Simulation summary

Crystal & Symmetry & Case & Method & Result \\
\hline
C$_{11}$H$_{10}$Cu$_2$I$_2$N$_2$S & P-1, no. 2 & point defect $\mathrm{V_{Cu}}$, 2i site at (0.43, 0.41, 0.08), in equilibrium with the host's decomposition products & r²SCAN+rVV10 with HSE06 band edges & formation energy with Fermi level in mid gap 0.53 eV \\
LuPtSn & P-62m, no. 189 & - & HISS & computed band gap 0.00 eV \\
PbSc2S4 & Pnma & - & r2SCAN meta-GGA & distance to the next valence band 0.00 eV \\
SrNiGe$_2$ & Cmcm, no. 63 & - & r2SCAN meta-GGA & plasma energy 4.5 eV; root mean square Fermi speed 0.54 ×10⁶ m/s; states of both spins at Fermi level 0.54 per eV per atom; electron phonon coupling lambda 0.47; transport electron phonon coupling 0.51; phonon energy below which half of the transport coupling lies 14 meV \\
ScZrTiAl & P4/nmm, no. 129 & - & r2SCAN meta-GGA & states at the Fermi level 0.74 per eV per atom \\
Bi$_2$ZnO$_5$ & Pbca, no. 61 & - & r2SCAN meta-GGA & field gradient Vzz (Zn) -4.96 ×10²¹ V/m²; field gradient's asymmetry (Zn) 0.57; quadrupole coupling size (Zn) 14.6 MHz; highest NQR line (Zn) 4.16 MHz \\
Cu2FeGeS4 & I-42m & neutral Ge vacancy, Ge-rich & r2SCAN meta-GGA & unrelaxed formation energy 3.04 eV \\
Cd$_4$Hg$_2$S$_3$Te$_3$ & Cm, no. 8 & - & r2SCAN meta-GGA & formation energy -0.46 eV per atom \\
LaPdIn$_4$Ga$_2$ & P4/mmm, no. 123 & - & r2SCAN meta-GGA & shear modulus 32.4 GPa; Young's modulus 84.8 GPa; Poisson ratio 0.31; density 7.69 g/cm³; hydrostatic bulk modulus 73.8 GPa; universal anisotropy index 0.19 \\
Sr$_3$CuZn$_3$ & C2/m, no. 12 & - & r2SCAN meta-GGA & resistivity times mean free path along worst axis 40.1 ×10⁻¹⁶ Ω m² \\
Na$_4$NpS$_5$ & I4/m, no. 87 & - & r2SCAN meta-GGA & energy above hull 73 meV/atom; cohesive energy 3.72 eV/atom; density 3.67 g/cm³; formation energy with spin-orbit coupling -1.390 eV/atom \\
RbLuSe$_2$ & R-3m, no. 166 & - & r²SCAN+rVV10 & field gradient Vzz (Rb) -6.24 ×10²¹ V/m²; field gradient's asymmetry (Rb) 0.00; quadrupole coupling size (Rb) 20.1 MHz; highest NQR line (Rb) 10.1 MHz; field gradient Vzz (Lu) 2.44 ×10²¹ V/m²; field gradient's asymmetry (Lu) 0.00 \\
Hf$_4$CuC$_3$ & P6$_3$/mmc, no. 194 & - & r2SCAN meta-GGA & states at Fermi level with spin-orbit coupling 0.36 per eV per atom; cohesive energy with spin-orbit coupling 7.16 eV/atom \\
Pm-3m SmRh(111) on I4/mcm TlInTe2(100) & - & - & r²SCAN+rVV10 & shortest distance across 2.64 Å; interface dipole -1.20 eV \\
LiHg$_2$AlSe$_4$ & I-4, no. 82 & under biaxial strain of +3% in the (110) plane, other dimensions fixed & LC-ωPBE+SOC & computed band gap 5.87 eV \\
Sr$_4$Au$_9$In$_{13}$ & P-6m2, no. 187 & - & r2SCAN meta-GGA & states at Fermi level with spin-orbit coupling 0.40 per eV per atom \\